Computed values

formula  symmetry  method  remark  result
Cr2B3  Cmcm  DFT-r2SCAN  -  unit cell volume (20 atoms) 159.2 Å³
Au3CuSn3  R-3  DFT-HSE06  -  cell volume (hexagonal axes) 930.0 Å³; number of atoms in the cell 42; volume per atom 22.14 Å³
Ho2MgNi2  P4/mbm  DFT-r2SCAN  -  cell volume V 195.8 Å³; number of atoms in the cell 10
Fe2BeSi  I4/mmm  DFT-r2SCAN  -  unit cell volume 79.12 Å³; number of formula units Z 2; volume per atom 9.890 Å³
LuIrSi3  I4mm  DFT-r2SCAN  -  cell volume V (Z = 2) 166.3 Å³
LiGaSi2O6  Ibam  DFT-r2SCAN  -  volume of the conventional unit cell (40 atoms) 528.0 Å³; volume per atom 13.20 Å³
VSb2  I4/mcm  DFT-r2SCAN  -  cell volume 256.7 Å³; number of atoms in the cell 12
HgScIO6  P-31c  r2SCAN+D4  -  unit-cell volume (Z = 2) 234.9 Å³
Nb2Al3  Fdd2  DFT-PBEsol  -  volume of the conventional unit cell (40 atoms) 642.9 Å³; volume per atom 16.07 Å³
Sr2MgPt3  R-3m  DFT-PBE  -  unit cell volume (hexagonal axes, 18 atoms) 381.6 Å³
RuRhTi2  P4/mmm  DFT-PBE  -  unit cell volume (4 atoms) 59.05 Å³
AuCu3-type YIn3  Pm-3m  DFT-r2SCAN  -  cell volume 98.20 Å³; number of formula units Z 1
Hf2Zr2Co2In5  P2/m  DFT-r2SCAN  -  volume of the unit cell 220.8 Å³; number of atoms in the cell 11
Mg4SnSe6  Cc  r2SCAN+rVV10  -  unit cell volume (44 atoms) 1169 Å³
Po  R-3m  DFT-r2SCAN  doubtful  volume of the unit cell (hexagonal axes, 3 atoms) 111.2 Å³
TbSF  P4/nmm  DFT-PBE  -  cell volume V (6 atoms) 99.78 Å³